compound & space group & case & theory & remark & result \\
\hline
Rb2Se3 & Cmc21 & - & r2SCAN+rVV10 & - & non-polar reference's energy above the crystal 101 meV/atom \\
rock-salt thulium monoantimonide & - & - & r2SCAN+rVV10 & - & nearest neighbours (Tm–Sb) 3.04 Å \\
As1 Ba2 Br1 Se3 & Pnma & Se$_{Br}$ center, in the growth environment that most promotes this defect & r2SCAN+rVV10 with HSE06 band edges & further charges may be stable & formation energy with Fermi level in mid gap -0.20 eV \\
Al2 Rh4 Y1 Zn1 & P4/mmm & - & r²SCAN & - & permittivity at 633 nm (ε1) 4.8; permittivity at 633 nm (ε2) 22 \\
Ba1 Be2 Cu1 F8 & C2/m & - & r2SCAN+U & - & mean Bader charge (Ba) 1.77 e; mean Bader charge (Cu) 1.50 e; mean Bader charge (Be) 1.78 e; mean Bader charge (F) -0.85 e \\
junction between Si$_{1-x}$Ge$_{x}$ (x = 0.75) and Si$_{1-x}$Ge$_{x}$ (x = 0.21875), pseudomorphic on Si$_{0.75}$Ge$_{0.25}$(001) & - & - & HSE06 with spin–orbit coupling & - & electron barrier from the first layer into the second -0.249 eV; hole barrier from the first layer into the second 0.545 eV; theoretical first layer's gap 0.728 eV; theoretical second layer's gap 1.02 eV \\
P-3m1 MgCl2(0001) on P63/mmc Sc2O2S(0001), fit 2 & - & - & r2SCAN+rVV10 with HSE06 band edges & - & valence offset (film less substrate) -2.94 eV; conduction offset (film less substrate) 0.815 eV \\
In2SnCl2Br2 & C2/m & - & HSE & - & theoretical band gap 2.27 eV \\